Calculations on conduction-band electrons in Cd4 Se3 Te1 in P-43m with PBEsol on HSE06 bands yield a density of states mass of all valleys at 300 K of 0.11 m_e, an effective density of states at 300 K of 0.091 ×10¹⁹ per cm³, a modelled Seebeck coefficient at 1e18 per cm3 at 300 K of -200 μV/K, a modelled highest power factor at 300 K of 7.2 μW/(cm K²), an electronic permittivity of 6.40 and a static permittivity of 9.8.